First-principles data

We ran PET-OMat-S (machine-learned potential) on ordered Hf1.5Zr0.5InC (P-3m1) (P-3m1 atomic arrangement with 17% mixed pairs) and found that its bulk modulus is 121 GPa.

We ran r2SCAN+rVV10 on glassy Ge0.26As0.38Se0.36 (remark: a learned potential made the glass; this method failed its lab check; its conductivities tend to be low) and found that its Allen–Feldman (AF) thermal conductivity at room temperature is 0.168 W m⁻¹ K⁻¹ and its thermal diffusivity κ/(ρc) at room temperature is 0.118 mm²/s.

When ordered Mg0.5Cd0.5Se (P-4m2) ((100)-plane biaxial strain: +0.75%) is calculated with DFT (PBEsol), the lowest q = 0 optical phonon frequency ν_opt (minus sign if imaginary) is 39.74 cm-1.

We ran r2SCAN+rVV10 on AgGaS2(110) on Ta3N5(001) and found that its ideal work of separation (W_sep) is 1.39 J/m^2, its shortest distance across the interface is 1.92 angstrom and its interface dipole is 1.37 eV.

We ran r2SCAN and r2SCAN+rVV10 on niobium oxytriiodide (NbOI3) (C2) and found that its highest linear electro-optical (Pockels) coefficient is 24.1 pm/V, its max. electro-optic FOM (n³r) is 363 pm/V and its maximum electro-optic figure of merit n³r/ε (ε along the field) is 33.1 pm/V.

When LiMoOsAl (F-43m) is calculated with hybrid DFT (HSE06), the calculated E_gap is 0.0 eV.

We ran DFT (r2SCAN) on KRhF6 (R-3) and found that its mean Rh spin moment together with the spin it induces in its surroundings is 2 μ_B.

When RaSr5Te6 (C2/m) is calculated with r2SCAN+rVV10, the calculated minimum direct band gap is 2.59 eV and the calculated Eg (with SOC) is 1.82 eV.

When MgNiSn3 (C2/m) is calculated with DFT (r2SCAN), the average Bader volume of Mg is 7.0 Å³, the average Bader volume of Ni is 17.6 Å³ and the average Bader volume of Sn is 28.8 Å³.

We ran DFT (r2SCAN) on Zn2HfGeO6 (R3) and found that its theoretical density is 7.45 g/cm3, its E_hull (compound itself excluded from the hull) is 112 meV atom⁻¹ and its cohesive energy (E_coh) is 5.28 eV per atom.

We ran DFT (r2SCAN) on LaRuH5 (P21/m) and found that its nearest-neighbour Ru–H distance is 1.67 angstrom and its nearest-neighbour La–H distance is 2.46 angstrom.

When V2Pd8NiRu (C2/m) (ε_[010] = +1.6%, uniaxial) is calculated with DFT (PBEsol), the lowest q = 0 optical phonon frequency ν_opt (minus sign if imaginary) is -58.81 cm-1.

We ran r2SCAN+U on CuNiF4 (Pc) and found that its formation energy relative to the convex hull is 17 meV atom⁻¹ and its theoretical density is 4.94 g/cm3.

When AgHI (C2/m) is calculated with r2SCAN+rVV10, the m*_DOS,h is 5.1 mₑ, the Nv at room temperature is 2.8e+20 cm^-3 and the splitting of the top two valence bands is 0.00 eV.

When Sc5TiAl6 (Immm) is calculated with DFT (r2SCAN), the ⟨q_Bader⟩(Sc) is 1.27 e, the ⟨q_Bader⟩(Ti) is 0.77 e and the ⟨q_Bader⟩(Al) is -1.18 e.

When Y3Mg3RhIr2 (P-62m) is calculated with DFT (r2SCAN), the average Bader volume of Y is 16.0 Å³, the average Bader volume of Mg is 6.9 Å³, the average Bader volume of Rh is 40.5 Å³ and the average Bader volume of Ir is 37.6 Å³.